Calculated properties

- orthorhombic intermetallic Hf2TiMo9 (Immm): PBEsol unit cell volume 384.2 Å³, number of formula units Z 2
- Mg5ZnTe6 (P31m): r2SCAN unit cell volume (12 atoms) 394.2 Å³, volume per atom 32.85 Å³